Computed values

When LuPt (space group Pm-3m, No. 221) is calculated with r2SCAN+rVV10, the cell volume is 38.90 Å³, the number of formula units Z is 1 and the volume per atom is 19.45 Å³.
We ran MS-PBEl on AsLaRu2Si (space group I4mm, No. 107) and found that its unit-cell volume (Z = 2) is 179.8 Å³ and its volume per atom is 17.98 Å³.
We ran GGA-PBEsol on Sr9Cd4Bi9 (space group Pbam) and found that its volume of the unit cell is 1484 Å³ and its number of formula units Z is 2.
When Br2InP2V (space group P-6m2, No. 187) is calculated with PBE+D3(BJ), the unit cell volume (Z = 1) is 137.0 Å³.